According to r²SCAN, Zr3Gd4O12 in P-1, #2 has a vibrational entropy (50 K) of 25 J/(mol K), a vibrational entropy (100 K) of 97 J/(mol K), a vibrational entropy (200 K) of 256 J/(mol K), a vibrational entropy (298 K) of 393 J/(mol K), a vibrational entropy (600 K) of 686 J/(mol K) and a vibrational entropy (1000 K) of 918 J/(mol K).
According to r²SCAN, Sr3CaIr2O9 in P21/c has a vibrational entropy (50 K) of 27 J/(mol K), a vibrational entropy (100 K) of 96 J/(mol K), a vibrational entropy (200 K) of 234 J/(mol K), a vibrational entropy (298 K) of 345 J/(mol K), a vibrational entropy (600 K) of 576 J/(mol K) and a vibrational entropy (1000 K) of 760 J/(mol K).
According to r²SCAN, MgZn2-type Tc2Th has a vibrational entropy (50 K) of 17.7 J/(mol K), a vibrational entropy (100 K) of 48.3 J/(mol K), a vibrational entropy (200 K) of 92.1 J/(mol K), a vibrational entropy (298 K) of 120.3 J/(mol K), a vibrational entropy (600 K) of 171.6 J/(mol K) and a vibrational entropy (1000 K) of 209.7 J/(mol K).
At the r2SCAN+rVV10 level, C8H4CuN2O4 in Pnma, #62 shows a vibrational entropy (50 K) of 23 J/(mol K), a vibrational entropy (100 K) of 72 J/(mol K), a vibrational entropy (200 K) of 160 J/(mol K), a vibrational entropy (298 K) of 236 J/(mol K), a vibrational entropy (600 K) of 424 J/(mol K) and a vibrational entropy (1000 K) of 610 J/(mol K).
According to r2SCAN+rVV10, cubic K2CsSb has a vibrational entropy (50 K) of 50.4 J/(mol K), a vibrational entropy (100 K) of 104.4 J/(mol K), a vibrational entropy (200 K) of 169.2 J/(mol K), a vibrational entropy (298 K) of 208.4 J/(mol K), a vibrational entropy (600 K) of 277.6 J/(mol K) and a vibrational entropy (1000 K) of 328.4 J/(mol K).
According to r²SCAN, PtF4 in Fdd2, #43 has a vibrational entropy (50 K) of 12.5 J/(mol K), a vibrational entropy (100 K) of 36.5 J/(mol K), a vibrational entropy (200 K) of 82.0 J/(mol K), a vibrational entropy (298 K) of 118.0 J/(mol K), a vibrational entropy (600 K) of 194.5 J/(mol K) and a vibrational entropy (1000 K) of 256.0 J/(mol K).
At the r²SCAN level, RuGaO4 in P21/c, #14 shows a vibrational entropy (50 K) of 3.6 J/(mol K), a vibrational entropy (100 K) of 18.6 J/(mol K), a vibrational entropy (200 K) of 59.4 J/(mol K), a vibrational entropy (298 K) of 98.4 J/(mol K), a vibrational entropy (600 K) of 186.0 J/(mol K) and a vibrational entropy (1000 K) of 258.6 J/(mol K).
According to r2SCAN+U, VNaF4 in P21/c, #14 has a vibrational entropy (50 K) of 10.8 J/(mol K), a vibrational entropy (100 K) of 39.0 J/(mol K), a vibrational entropy (200 K) of 97.2 J/(mol K), a vibrational entropy (298 K) of 143.4 J/(mol K), a vibrational entropy (600 K) of 238.2 J/(mol K) and a vibrational entropy (1000 K) of 312.6 J/(mol K).
According to r²SCAN, CuPtGaO4 in Imma has a vibrational entropy (50 K) of 10.5 J/(mol K), a vibrational entropy (100 K) of 37.1 J/(mol K), a vibrational entropy (200 K) of 91.0 J/(mol K), a vibrational entropy (298 K) of 139.3 J/(mol K), a vibrational entropy (600 K) of 244.3 J/(mol K) and a vibrational entropy (1000 K) of 329.7 J/(mol K).
At the r2SCAN+rVV10 level, Ga4HgAs4Se in R3m, #160 shows a vibrational entropy (50 K) of 59 J/(mol K), a vibrational entropy (100 K) of 139 J/(mol K), a vibrational entropy (200 K) of 271 J/(mol K), a vibrational entropy (298 K) of 361 J/(mol K), a vibrational entropy (600 K) of 530 J/(mol K) and a vibrational entropy (1000 K) of 656 J/(mol K).
At the r²SCAN level, InCuS2 in Pna21, #33 shows a vibrational entropy (50 K) of 18.4 J/(mol K), a vibrational entropy (100 K) of 48.0 J/(mol K), a vibrational entropy (200 K) of 97.6 J/(mol K), a vibrational entropy (298 K) of 132.4 J/(mol K), a vibrational entropy (600 K) of 199.2 J/(mol K) and a vibrational entropy (1000 K) of 249.2 J/(mol K).
According to r2SCAN+rVV10, MnNa2Te2 in Ibam, #72 has a vibrational entropy (50 K) of 36.0 J/(mol K), a vibrational entropy (100 K) of 89.5 J/(mol K), a vibrational entropy (200 K) of 164.0 J/(mol K), a vibrational entropy (298 K) of 211.5 J/(mol K), a vibrational entropy (600 K) of 297.0 J/(mol K) and a vibrational entropy (1000 K) of 360.5 J/(mol K).